## amorphous Si71H24B5 at 1.995 g/cm³
r2SCAN+rVV10 results
remark: a learned potential made the glass
Young's modulus: 80.189 GPa
mean coordination: 4.020
mean bond length: 2.328 Å
formation energy: 0.219 eV/atom
pressure: -0.397 GPa

## Sr2Ir3Sb4 (space group Fmmm)
DFT-r2SCAN results
nearest neighbours (Ir–Sb): 2.63 Å
nearest neighbours (Sr–Sb): 3.44 Å

## YMgIn (space group P-62m)
DFT-r2SCAN results
density: 4.98 g/cm³
energy above competing phases: -86 meV/atom
cohesive energy: 3.27 eV/atom
states at Fermi level: 0.13 per eV per atom

## Ta3WTe2S6 (space group Imm2)
r2SCAN+rVV10 results
interband ε2 (3 eV): 8.5
interband ε2 (5 eV): 11

## WZnO4 (space group No. 13), H interstitial, at the chemical potential limit most favorable to the defect
r2SCAN with HSE06 band edges results
remark: further charges may be stable
formation energy with Fermi level in mid gap: -0.26 eV

## Bi2Ag4O5 (space group No. 52)
r2SCAN+rVV10 results
energy of formation: -0.70 eV per atom

## Al3In4As4Sb3 (space group No. 8), neutral Al on the As site (site 2 of 4), 42-atom supercell, elemental reference states
DFT-PBEsol results
remark: doubtful: it relaxed to a cell whose proportions differ from the given one's by over 8%
defect formation energy: 2.08 eV

## YFeC2 (space group P4/nmm)
PBEsol+DMFT results
largest lasting moment of a d shell in the paramagnet: 0.602 μB
largest instantaneous moment of a d shell: 1.845 μB
mass enhancement of the quasiparticles: 1.653